First-principles data

DFT (r2SCAN) run on Ti5TaNb6 in Cmmm finished: DOS(EF) (with SOC) = 1.31 per eV per atom, E_coh (SOC) = 5.66 eV per atom
r2SCAN+U run on Zn3Cr4PaO12 in Im-3 finished: DOS(EF) (with SOC) = 0.35 per eV per atom
DFT (r2SCAN) run on CuPtNb2 in No. 123 finished: DOS(EF) (with SOC) = 0.65 per eV per atom, E_coh (SOC) = 5.77 eV per atom
DFT (r2SCAN) run on Sc2PtGe2 in C2/m finished: DOS(EF) (with SOC) = 0.66 per eV per atom
DFT (r2SCAN) run on Ir3Ge2 in No. 63 finished: DOS(EF) (with SOC) = 0.33 per eV per atom
DFT (r2SCAN) run on Al2Pd5Yb in No. 139 finished: DOS(EF) (with SOC) = 0.93 per eV per atom
DFT (r2SCAN) run on Pd3IrB2 in No. 12 finished: DOS(EF) (with SOC) = 0.29 per eV per atom
r2SCAN+rVV10 run on Cs3Tl2Te4 in C2/c finished: DOS(EF) (with SOC) = 0.33 per eV per atom
DFT (r2SCAN) run on SrAg2InSn in Imm2 finished: DOS(EF) (with SOC) = 0.40 per eV per atom
DFT (r2SCAN) run on Al6AuPdBa2 in No. 166 finished: DOS(EF) (with SOC) = 0.24 per eV per atom
DFT (r2SCAN) run on AmCe5N6 in No. 12 finished: DOS(EF) (with SOC) = 0.90 per eV per atom
DFT (r2SCAN) run on BiSrBa2O6 in No. 163 finished: DOS(EF) (with SOC) = 0.68 per eV per atom
DFT (r2SCAN) run on Ir5VTi6 in No. 71 finished: DOS(EF) (with SOC) = 0.45 per eV per atom, E_coh (SOC) = 6.24 eV per atom
DFT (r2SCAN) run on ordered Hf0.2Ti0.8Rh in No. 123 finished: DOS(EF) (with SOC) = 1.08 per eV per atom, E_coh (SOC) = 5.89 eV per atom
DFT (r2SCAN) run on Ga2Y5Sb in No. 140 finished: DOS(EF) (with SOC) = 0.74 per eV per atom
DFT (r2SCAN) run on Ga2AuY in No. 63 finished: DOS(EF) (with SOC) = 0.34 per eV per atom